Calculated properties

| Crystal | Space group | Method | Remark | Result |
|---|---|---|---|---|
| La$_2$Pd$_3$Hg$_5$ | #72 | DFT-r2SCAN | - | cell volume (Z = 4) 914.0 Å³; volume per atom 22.85 Å³ |
| ScNiRhSi$_2$ | #119 | SevenNet-l3i5 (machine-learned potential) | - | unit cell volume 148.3 Å³; number of formula units Z 2; volume per atom 14.83 Å³ |
| TiTe$_3$ | #11 | DFT (LDA) | - | unit-cell volume (Z = 2) 207.5 Å³ |
| CO$_2$ | #180 | DFT-PBE | - | conventional cell volume 73.84 Å³; number of atoms in the cell 9 |
| Sn$_3$Hf$_3$C$_4$Ge$_2$ | #25 | SevenNet-0 (machine-learned potential) | doubtful: it relaxed to a cell whose proportions differ from the given one's by over 8% | volume of the conventional unit cell 234.8 Å³; number of formula units Z 1; volume per atom 19.56 Å³ |
| SrCaCu$_4$O$_6$ | #25 | SevenNet-0 (machine-learned potential) | - | unit-cell volume 157.9 Å³; number of formula units Z 1 |
| AuC$_2$N$_3$ | #63 | rev-vdW-DF2 | - | unit cell volume 335.2 Å³; number of formula units Z 4 |
| Ba$_2$SrNa | #216 | LAK | - | cell volume (Z = 4) 930.6 Å³ |
| CuIn$_4$AlTe$_8$ | #111 | PET-OMat-S (machine-learned potential) | - | cell volume V (14 atoms) 494.1 Å³; volume per atom 35.29 Å³ |
| Au$_2$HgSiS$_2$Se$_2$ | #5 | PET-OMAD-S+D3(BJ) (machine-learned potential) | - | unit-cell volume (Z = 2) 339.0 Å³ |
| ordered K$_{0.5}$Li$_{0.5}$BeF$_3$ | #122 | r²SCAN+rVV10 | - | unit cell volume (160 atoms) 1984 Å³ |
| Ba$_3$TiO$_5$ | #140 | DFT-r2SCAN | - | unit-cell volume 635.4 Å³; number of formula units Z 4; volume per atom 17.65 Å³ |